{"compound": "La2Mg16Bi", "space_group": "R3m, no. 160", "method": "r²SCAN", "energy above hull [meV/atom]": 61, "cohesive energy [eV/atom]": 2.10, "states at Fermi level [per eV per atom]": 0.41, "unenhanced Sommerfeld coefficient [mJ/(mol K²)]": 18.2, "density [g/cm³]": 3.06, "formation energy with spin-orbit coupling [eV/atom]": -0.120}